Simulation summary

| formula | space group | case | method | remark | result |
|---|---|---|---|---|---|
| ZnAg2Ca6 | No. 69 | - | r2SCAN | - | permittivity at 633 nm (ε1) -10; permittivity at 633 nm (ε2) 4.5 |
| LaOS | No. 64 | negative charge carriers (e⁻) | r²SCAN with spin–orbit coupling | - | highest power factor over relaxation time (300 K) 59 ×10¹⁰ W/(m K² s); highest power factor over relaxation time (600 K) 100 ×10¹⁰ W/(m K² s); highest power factor over relaxation time (900 K) 120 ×10¹⁰ W/(m K² s) |
| ZnBa2TeO6 | No. 166 | negative charge carriers (e⁻) | r²SCAN with spin–orbit coupling | - | Seebeck coefficient at 300 K (doping 1e+18 per cm³) -377 μV/K; Seebeck coefficient at 300 K (doping 1e+19 per cm³) -189 μV/K; Seebeck coefficient at 300 K (doping 1e+20 per cm³) -60 μV/K |
| MgTa2N3 | P63/mcm | - | PBEsol+DMFT at 600 K | - | magnetic ions' share of the states at the poorer edge of the gap by DMFT, taken as 0 if there is no gap or a wide band sets it 0.00 % |
| Cu2YSi2(0 0 1) surface | No. 139 | terminated by a half-occupied layer of Y over Si | r2SCAN | - | surface energy 2.0 J/m² |
| Ni3La2As | No. 69 | - | r2SCAN | - | absorption of a small sphere in water (400 to 700 nm) 19 μm²/μm³; absorption of a small sphere in water (700 to 1350 nm) 4.4 μm²/μm³ |
| InPt2Ca5 | No. 140 | - | r2SCAN | - | absorption of a small sphere in water (400 to 700 nm) 31 μm²/μm³; absorption of a small sphere in water (700 to 1350 nm) 5.8 μm²/μm³ |
| Ir2Ge3 | No. 167 | - | r2SCAN | - | states at the Fermi level 0.61 per eV per atom |
| maricite sodium iron(II) phosphate | - | - | r²SCAN+U | - | mean on site force constant (Na) 57 N/m; mean on site force constant (Fe) 157 N/m; mean on site force constant (P) 1011 N/m; mean on site force constant (O) 329 N/m |
| CaBa2F8 | No. 12 | - | HSE06 | - | theoretical gap of one spin 9.23 eV |
| SrCa2Ir | Pnma | - | r2SCAN | - | resistivity times mean free path along worst axis 47.4 ×10⁻¹⁶ Ω m² |
| HfNbTi2N4 | Cmmm | - | PET-OMAD-S (machine-learned potential) | - | shear modulus (Hill average) 149.8 GPa; Young's modulus (Hill average) 380.3 GPa; Poisson's ratio (Hill average) 0.269; longitudinal speed of sound in a polycrystal 7.429 km/s; transverse speed of sound in a polycrystal 4.175 km/s; elastic Debye temperature 637.4 K |
| ZrVSi | I4/mmm | - | r2SCAN | - | theoretical band gap 0.0 eV |
| half-Heusler magnesium silver antimonide | - | hole transport | HSE06 with spin–orbit coupling | - | highest power factor over relaxation time (300 K) 0.53 ×10¹⁰ W/(m K² s); highest power factor over relaxation time (600 K) 2.2 ×10¹⁰ W/(m K² s); highest power factor over relaxation time (900 K) 4.8 ×10¹⁰ W/(m K² s) |
| TiSe2(0001) (P-3m1)/MoSe2(0001) (P63/mmc) Schottky contact | - | - | r²SCAN+rVV10 with HSE06 band edges | this method failed a lab check: a barrier's change between two metals on one substrate | electron barrier 1.18 eV; hole barrier 0.22 eV |
| CsTi2Cl7 | P21/m | (100) surface, ending in Cs over Cl | r²SCAN+U+rVV10 | - | surface energy 0.2 J/m² |
| K2FrI2Cl | No. 8 | - | PBEsol | - | mean electronic relative permittivity 2.871; long-wavelength refractive index (mean over directions) 1.694 |
| monoclinic hafnium(IV) oxide | No. 14 | barium–tin complex (Ba_Hf–Sn_Hf) | r2SCAN | some electrons of Ba_Hf–Sn_Hf(-4) may be the host's own; the host may rearrange around Ba_Hf–Sn_Hf(-4) | transition level above valence band (-2/-4) 4.20 eV |
| Sc3FeO | Pm-3m | -1.5% biaxial strain in the (111) plane, other dimensions held | PBEsol+DMFT | - | largest lasting moment of a d shell in the paramagnet 1.710 μB; largest instantaneous moment of a d shell 2.333 μB; mass enhancement of the quasiparticles 2.993 |
| TaSiAs | No. 129 | - | vdW-DF-cx | - | energy of formation -0.6 eV per atom |
| IrMgAgF6 | No. 163 | - | r2SCAN | - | field gradient Vzz (Ag) -2.88 ×10²¹ V/m²; field gradient's asymmetry (Ag) 0.00; field gradient Vzz (Mg) 0.74 ×10²¹ V/m²; field gradient's asymmetry (Mg) 0.00; quadrupole coupling size (Mg) 3.58 MHz; highest NQR line (Mg) 1.07 MHz |
| ZnRhTi4 | No. 123 | - | r2SCAN | - | interband ε2 (0.5 eV) 39; interband ε2 (0.75 eV) 45; interband ε2 (1 eV) 35; interband ε2 (1.25 eV) 32; interband ε2 (1.5 eV) 28; interband ε2 (2 eV) 31 |
| ZnHgCuF6 | No. 15 | - | r²SCAN+U | - | quadrupole coupling size (Zn) 4.39 MHz; highest NQR line (Zn) 1.25 MHz |
| IrZr2Si2 | No. 127 | - | r2SCAN | - | phonon energy below which half of the resistivity at 77 K lies 16 meV |
| ZrNi2Te3 | No. 11 | - | r²SCAN+rVV10 | - | volume 24 Å³ per atom |
| ZrY2CaAs4 | No. 10 | - | r2SCAN | - | unscreened plasma energy of free electrons 2.04 eV; least unscreened plasma energy over polarisations 1.98 eV; lowest plasmon 16.51 eV; sunlight absorbed by an opaque piece 60 %; daylight through a 10 nm film 34 %; width of hyperbolic range 0.00 eV |
| BaRuO4Cl | P-1 | - | r2SCAN | - | net moment 0.1 μB per atom |
| Ga3Ni2Sr2 | No. 12 | - | r2SCAN | - | shear modulus 35.6 GPa; Young's modulus 90.9 GPa; Poisson ratio 0.28; density 5.92 g/cm³; hydrostatic bulk modulus 66.1 GPa; universal anisotropy index 1.2 |
| Sc3PtNa4O8 | No. 12 | - | HSE06 | - | theoretical band gap 2.4 eV |
| InPd4Mg2Sb | No. 166 | - | r2SCAN | - | bulk modulus 121 GPa |
| Cs2AsBr5 | No. 107 | - | r²SCAN+rVV10 | - | electron mass (in the ab plane) 0.72 m_e; electron mass (along c) 1.1 m_e |
| Cd2MgBeTe4 | No. 111 | - | PBEsol | - | theoretical band gap 1.5 eV |